AM05 predicts that rock-salt InAs (Fm-3m, #225) (-1% isotropic strain within the (001) plane) has a density of states within about 0.2 eV of the Fermi level of 0.565 states/eV per atom and a mean Fermi velocity of 8.386 10⁵ m/s. DFT-r2SCAN predicts that a statistically disordered mixed crystal of Sc<sub>0.25</sub>Y<sub>0.75</sub>Al<sub>3</sub> (Pm-3m, #221) has a formation energy of -0.4 eV per atom.